DFT results

Calculations on Ca(ClO₂)₂ in Ccce with r2SCAN+rVV10 shifted to the HSE06 gap yield a static index of refraction (electronic only) of 1.79, an optical dielectric constant of 3.19, an index of refraction n for 589 nm light of 1.81, an optical anisotropy Δn in the long-wavelength limit of 0.104, a birefringence value (Δn) at λ = 589 nm of 0.111 and an Abbe coefficient of 45.
Calculations on Cu2GaAlSe2S2 in C2 with r2SCAN shifted to the HSE06 gap yield a static index of refraction (electronic only) of 2.57, an optical dielectric constant of 6.61, an index of refraction n for 589 nm light of 2.81, an optical anisotropy Δn in the long-wavelength limit of 0.011, a birefringence value (Δn) at λ = 589 nm of 0.037 and an absorption threshold for vertical transitions at α = 1 μm⁻¹ of 2.28 eV.
With r2SCAN shifted to the HSE06 gap, we obtain for InTa₆Cl₁₈ in R3̄ a static index of refraction (electronic only) of 2.35, an optical dielectric constant of 5.52, an index of refraction n for 589 nm light of 2.32 and an optical anisotropy Δn in the long-wavelength limit of 0.002.
With r2SCAN+rVV10 shifted to the HSE06 gap, we obtain for Ba2HgS5 in Pnma a static index of refraction (electronic only) of 2.26, an optical dielectric constant of 5.11, an index of refraction n for 589 nm light of 2.37, an optical anisotropy Δn in the long-wavelength limit of 0.121, a birefringence value (Δn) at λ = 589 nm of 0.137 and an absorption threshold for vertical transitions at α = 1 μm⁻¹ of 2.83 eV.
With r2SCAN+rVV10 shifted to the HSE06 gap, we obtain for Sr6Bi2PN in P21/c a static index of refraction (electronic only) of 2.98, an optical dielectric constant of 8.90, an index of refraction n for 589 nm light of 3.67, an optical anisotropy Δn in the long-wavelength limit of 0.030, a birefringence value (Δn) at λ = 589 nm of 0.093 and an absorption threshold for vertical transitions at α = 1 μm⁻¹ of 1.15 eV.
With r2SCAN+U shifted to the HSE06 gap, we obtain for Cu₂Mn₂O₇ in Fdd2 a static index of refraction (electronic only) of 2.61, an optical dielectric constant of 6.81, an index of refraction n for 589 nm light of 2.97, an optical anisotropy Δn in the long-wavelength limit of 0.134, a birefringence value (Δn) at λ = 589 nm of 0.200 and an absorption threshold for vertical transitions at α = 1 μm⁻¹ of 2.48 eV.
Calculations on Rb₄AgBr₃ in Cmmm with r2SCAN+rVV10 shifted to the HSE06 gap yield a static index of refraction (electronic only) of 1.81, an optical dielectric constant of 3.27, an index of refraction n for 589 nm light of 1.99, an optical anisotropy Δn in the long-wavelength limit of 0.048, a birefringence value (Δn) at λ = 589 nm of 0.194 and an absorption threshold for vertical transitions at α = 1 μm⁻¹ of 2.53 eV.
Calculations on C₁₆H₁₂Cl₂N₂S₃ in C2/c with r2SCAN+rVV10 shifted to the HSE06 gap yield a static index of refraction (electronic only) of 1.87, an optical dielectric constant of 3.50, an index of refraction n for 589 nm light of 1.93, an optical anisotropy Δn in the long-wavelength limit of 0.037, a birefringence value (Δn) at λ = 589 nm of 0.061 and an Abbe coefficient of 19.
With r2SCAN+rVV10 shifted to the HSE06 gap, we obtain for C₄H₆N₈O₈ in P2₁ a static index of refraction (electronic only) of 1.72, an optical dielectric constant of 2.97, an index of refraction n for 589 nm light of 1.75, an optical anisotropy Δn in the long-wavelength limit of 0.137, a birefringence value (Δn) at λ = 589 nm of 0.147 and an Abbe coefficient of 34.
With r2SCAN+rVV10 shifted to the HSE06 gap, we obtain for Bi4Te3S3 in R3m a static index of refraction (electronic only) of 4.19, an optical dielectric constant of 17.6, an index of refraction n for 589 nm light of 5.75, an optical anisotropy Δn in the long-wavelength limit of 0.324, a birefringence value (Δn) at λ = 589 nm of 0.968 and an absorption threshold for vertical transitions at α = 1 μm⁻¹ of 0.80 eV.
With r2SCAN shifted to the HSE06 gap, we obtain for Na3NpO4(O2) in P21/c a static index of refraction (electronic only) of 1.88, an optical dielectric constant of 3.53, an index of refraction n for 589 nm light of 1.96, an optical anisotropy Δn in the long-wavelength limit of 0.063, a birefringence value (Δn) at λ = 589 nm of 0.077 and an absorption threshold for vertical transitions at α = 1 μm⁻¹ of 2.66 eV.
With r2SCAN shifted to the HSE06 gap, we obtain for Ca₄GeP₄ in P4₂/nmc a static index of refraction (electronic only) of 2.88, an optical dielectric constant of 8.29, an index of refraction n for 589 nm light of 3.40, an optical anisotropy Δn in the long-wavelength limit of 0.029, a birefringence value (Δn) at λ = 589 nm of 0.030 and an absorption threshold for vertical transitions at α = 1 μm⁻¹ of 1.63 eV.